DFT results

Calculations on triclinic C14H18Ag2I4N2 in P-1, triclinic with r2SCAN+rVV10 yield an effective electron mass at 10° to the a* axis of 2.0 m_0, an electron effective mass at 12° from the b axis of 6.3 m_0 and an electron effective mass along a direction 13° from the reciprocal axis c* of 15 m_0.

Calculations on monoclinic K2S2O5 in P21/m, monoclinic with DFT (r2SCAN) (remark: without LO-TO splitting) yield an ω_max(Γ) of 1177 cm-1.

Calculations on Ca3(PO4)2 in P21/c with DFT (r2SCAN) yield an E_form of -3.08 eV/atom. As measured, Ca3(PO4)2 (P21/c) has a formation enthalpy of -4126 kJ/mol (α, 298 K).

With DFT (r2SCAN), we obtain for Sr2LaGe6 in P6/mmm an average atomic basin volume of strontium from Bader analysis of 19.8 Å3, an average atomic basin volume of lanthanum from Bader analysis of 24.3 Å3 and an average atomic basin volume of germanium from Bader analysis of 27.0 Å3.

Calculations on p-type transport in monoclinic BiP5 in P21/m, monoclinic with HSE06 + SOC yield a Seebeck coefficient α for a doping density of 1e+18/cm³ at room temperature of -20 μV K⁻¹, a Seebeck coefficient α for a doping density of 1e+19/cm³ at room temperature of -12 μV K⁻¹, a Seebeck coefficient α for a doping density of 1e+20/cm³ at room temperature of 52 μV K⁻¹ and a Seebeck coefficient α for a doping density of 1e+21/cm³ at room temperature of 16 μV K⁻¹.

With SCAN0, we obtain for rhombohedral NaLi2Rh3Se6 in R-3, rhombohedral (cell parameters taken from NaLi2Rh3S6) a calculated minimum direct band gap of 2.293 eV.

With DFT (r2SCAN), we obtain for tetragonal YFeC2 in P4/nmm, tetragonal a net magnetic moment μ of 0.52 Bohr magnetons per atom.

Calculations on Rb2PtCr2Te4 in Fmmm with r2SCAN+rVV10 yield a maximum atomic magnetic moment μ_max of 3.54 Bohr magnetons, a saturation magnetisation μ_0M_s of 0.00 T and a FM stabilisation energy against the most favourable competing order of -72 meV per magnetic atom.